## Y3As2 (R-3m)
MACE-MPA-0 (machine-learned potential) results
bulk modulus: 58 GPa